* BiLi6KO6 in R-3m, rhombohedral: r2SCAN meta-GGA Li–O nearest-neighbor distance 1.94 Å, Bi–O nearest-neighbor distance 2.13 Å, K–Li nearest-neighbor distance 3.01 Å
* Ni2DyP2 in I4/mmm, tetragonal: r2SCAN meta-GGA Ni–P nearest-neighbor distance 2.26 Å, Dy–P nearest-neighbor distance 2.96 Å
* Fe3S8 in R-3, rhombohedral: r2SCAN meta-GGA shortest S–S bond length 2.07 Å, Fe–S nearest-neighbor distance 2.25 Å
* Na3NO4 in Pbca: r2SCAN meta-GGA N–O nearest-neighbor distance 1.38 Å, Na–O nearest-neighbor distance 2.27 Å
* MnAl2 in I41/amd: r2SCAN meta-GGA shortest Al–Al bond length 2.63 Å, Mn–Al nearest-neighbor distance 2.67 Å
* Pd9SnGe2 in P4/mmm: r2SCAN meta-GGA Pd–Ge nearest-neighbor distance 2.74 Å, shortest Pd–Pd bond length 2.75 Å, Pd–Sn nearest-neighbor distance 2.78 Å
* Pr(ClO3)3·2H2O in P212121, orthorhombic: r2SCAN+rVV10 H–O nearest-neighbor distance 0.97 Å, Cl–O nearest-neighbor distance 1.47 Å, Pr–O nearest-neighbor distance 2.46 Å
* Mn4Be3Ge3O12Se in P-43n, cubic: r2SCAN+U Be–O nearest-neighbor distance 1.64 Å, Ge–O nearest-neighbor distance 1.75 Å, Mn–O nearest-neighbor distance 2.06 Å, Mn–Se nearest-neighbor distance 2.56 Å